{"formula": "RbAgUSe3", "sg": "Cmcm", "xc": "r²SCAN+rVV10", "NN Ag–Se separation [angstrom]": 2.59, "NN U–Se separation [angstrom]": 2.87, "NN Rb–Se separation [angstrom]": 3.42}
{"formula": "rhombohedral Ca2YMg9", "sg": "R-3m", "xc": "DFT-r2SCAN", "reflectivity (450 nm) [%]": 68, "reflectivity (550 nm) [%]": 66, "reflectivity (633 nm) [%]": 64, "reflectivity (650 nm) [%]": 65}
{"formula": "tetragonal ZrPt2Zn", "sg": "P4/mmm", "xc": "HSE12s", "atomic volume [A^3/atom]": 16.3}
{"formula": "orthorhombic ThBN", "sg": "Cmcm", "xc": "DFT-r2SCAN", "atomic volume [A^3/atom]": 13.5}
{"formula": "tetragonal YPtCuGa2", "sg": "P4/nmm", "xc": "DFT-r2SCAN", "interband contribution to ε2 at 3 eV": 8.0, "interband contribution to ε2 at 5 eV": 7.9}
{"formula": "rhombohedral Lu3ScO6", "sg": "R-3", "xc": "DFT-r2SCAN", "11 component of the elastic stiffness tensor in Voigt notation [GPa]": 284, "12 component of the elastic stiffness tensor in Voigt notation [GPa]": 102, "13 component of the elastic stiffness tensor in Voigt notation [GPa]": 127, "33 component of the elastic stiffness tensor in Voigt notation [GPa]": 231, "44 component of the elastic stiffness tensor in Voigt notation [GPa]": 72.9, "14 component of the elastic stiffness tensor in Voigt notation [GPa]": -3.9}
{"formula": "tetragonal Sr2Pd3PtAl4", "sg": "P-4m2", "xc": "DFT-r2SCAN", "calculated band gap [eV]": 0.00}
{"formula": "Ti2RuAl3", "sg": "P63/mmc", "case": "(10-10) surface, 4.4 Å film", "xc": "vdW-DF3-opt2", "E_vac − EF [eV]": 4.00}
{"formula": "PdPb4", "sg": "Ccce", "xc": "DFT (LDA)", "near-Fermi-level density of states (DOS, window half-width ≈ 0.4 eV) [states/eV per atom]": 0.465}
{"formula": "tetragonal Zr4PtAg", "sg": "P4/mmm", "xc": "MACE-MPA-0 (machine-learned potential)", "bulk modulus B [GPa]": 120}
{"formula": "trigonal AgV2S4", "sg": "P3m1", "xc": "DFT-HSE06", "magnitude of the largest V magnetic moment within atomic spheres [Bohr magnetons]": 1.18}
{"formula": "a-Si-Mg-O-N (cation ratio Si:Mg = 72:28, N/(N+O) = 0.4)", "xc": "r²SCAN+rVV10", "remark": "a learned potential made the glass", "cv (harmonic, 100 K) [kJ/(kg K)]": 0.233, "cv (harmonic, 150 K) [kJ/(kg K)]": 0.397, "cv (harmonic, 200 K) [kJ/(kg K)]": 0.539, "cv (harmonic, 250 K) [kJ/(kg K)]": 0.657, "cv (harmonic, 300 K) [kJ/(kg K)]": 0.755, "cv (harmonic, 400 K) [kJ/(kg K)]": 0.899}
{"formula": "monoclinic Ti2CoIrSb2", "sg": "Pm", "xc": "r²SCAN shifted to the HSE06 gap", "refractive index in the long-wavelength limit": 4.06, "high-frequency dielectric constant": 16.5, "refractive index at 589 nm": 5.64, "long-wavelength birefringence": 0.024, "589 nm birefringence": 0.047, "energy at which direct absorption first reaches 1 per micrometre [eV]": 1.82}
{"formula": "trigonal Co3NiCu8", "sg": "P-3m1", "xc": "BEEF-vdW", "calculated band gap [eV]": 0.00}
{"formula": "monoclinic Sb4Te3Se3", "sg": "P2_1/m", "xc": "DFT-r2SCAN", "high-frequency dielectric constant ε∞ (r2SCAN)": 20.48}
{"formula": "trigonal K2AgIrCl6", "sg": "P-3m1", "xc": "r²SCAN+rVV10", "modulus of rigidity (G) [GPa]": 5, "elastic modulus [GPa]": 13}